First-principles data

[PET-OMat-S+D3(BJ) (machine-learned potential)] ordered Cd0.4Zn0.6S0.2Se0.8 (space group No. 160), -3% biaxial strain in the (11-20) plane: lowest optical phonon at the zone centre (negative if imaginary) = 22.75 cm⁻¹
[r2SCAN+rVV10 shifted to the HSE06 gap] Ca2GeSe3 (space group No. 71): refractive index at 589 nm (along a) = 3.11, refractive index at 589 nm (along b) = 5.82, refractive index at 589 nm (along c) = 3.05
[DFT (PBEsol)] intermetallic MnFe14Co (space group No. 65), -1% uniaxial strain along [100]: lattice constant a = 5.519 Å, lattice constant b = 7.914 Å, lattice constant c = 7.908 Å, density = 8.612 g/cm³, mean distance to the nearest neighbour = 2.407 Å, shortest distance from Mn to its first shell of neighbours = 2.401 Å
[DFT (r2SCAN)] intermetallic ScZr12Zn3 (space group No. 123): elastic constant (C11) = 134 GPa, elastic constant (C12) = 73.4 GPa, elastic constant (C13) = 70.0 GPa, elastic constant (C33) = 134 GPa, elastic constant (C44) = 54.6 GPa, elastic constant (C66) = 57.8 GPa
[DFT (r2SCAN)] intermetallic La2RhAuZn (space group No. 11): electrons per atom (filled shells, Au 5d) = 9.6, band centre from the Fermi level (filled shells, Au 5d) = -4.92 eV, electrons per atom (filled shells, Zn 3d) = 10, band centre from the Fermi level (filled shells, Zn 3d) = -7.33 eV
[DFT (r2SCAN)] BaTeS2O8 (space group No. 12): energy above hull = 90 meV/atom, cohesive energy = 4.45 eV/atom, density = 4.29 g/cm³, formation energy with spin-orbit coupling = -1.710 eV/atom
[DFT (r2SCAN)] CaPd2Si2 (space group P4/nmm): field gradient Vzz (Ca) = 0.92 ×10²¹ V/m², field gradient's asymmetry (Ca) = 0.00, quadrupole coupling size (Ca) = 0.903 MHz, highest NQR line (Ca) = 0.193 MHz
[HSE06+D3(BJ)] MgGa2Te4 (magnesium gallium telluride) (space group No. 166): mean electron mass = 0.11 m_e
[r2SCAN+rVV10] Cs2LiScI6 (cesium lithium scandium iodide) (space group No. 164): highest phonon frequency = 306 cm-1, highest longitudinal phonon frequency at gamma = 306 cm-1, mean phonon frequency = 91 cm-1, Debye temperature of the mean phonon frequency = 174 K, widest phonon gap = 32 cm-1, zero point energy = 16.9 meV/atom
[r2SCAN+rVV10 shifted to the HSE06 gap] RbBa2NpS5 (rubidium barium neptunium sulfide) (space group No. 71): calculated onset above band gap = 0.24 eV, onset of direct absorption at 10 per μm = 2.21 eV, direct absorption at 589 nm = 9.1 per μm, efficiency of an ideal solar cell 0.5 μm thick by direct absorption = 25.3 %
[r2SCAN with HSE06 band edges] c-elemental silicon, substitutional Ni (remark: further charges may be stable): transition level above valence band (0/-1) = 0.82 eV, transition level below conduction band (0/-1) = 0.33 eV; vs experiment: Si (Fd-3m): defect level above the valence band 0.22 eV (for Ni, acceptor, atomic configuration uncertain, Hall effect or DLTS), defect level below the conduction band 0.43 eV (for Ni, acceptor)
[r2SCAN+U] ZnNiF4 (zinc nickel fluoride) (space group No. 65): elastic constant (C44) = 40.6 GPa, elastic constant (C55) = 41.9 GPa, elastic constant (C66) = 14.4 GPa